Computed values

Within r²SCAN with HSE06 band edges, hexagonal yttrium indium oxide (P63cm) is found to have a Fermi-level limit for hole doping measured upward from the top of the valence band of 0.97 eV and an n-type pinning energy below the conduction band minimum of -0.86 eV.
Within r²SCAN with HSE06 band edges, AlAg2BS4 (I-4) is found to have a Fermi-level limit for hole doping measured upward from the top of the valence band of -0.17 eV and an n-type pinning energy below the conduction band minimum of 1.68 eV.
Within r²SCAN with HSE06 band edges, WYB4 (Pbam) is found to have a Fermi-level limit for hole doping measured upward from the top of the valence band of -1.66 eV and an n-type pinning energy below the conduction band minimum of -1.12 eV.
AlIn7P8 (F-43m) was studied in r²SCAN+rVV10 with HSE06 band edges, where its Fermi-level limit for hole doping measured upward from the top of the valence band equals -0.21 eV and its n-type pinning energy below the conduction band minimum equals -0.54 eV.
Within r²SCAN+rVV10 with HSE06 band edges, Ag3K3As2 (R-3m) (remark: only lower bounds) is found to have a Fermi-level limit for hole doping measured upward from the top of the valence band of -0.62 eV and an n-type pinning energy below the conduction band minimum of -0.33 eV.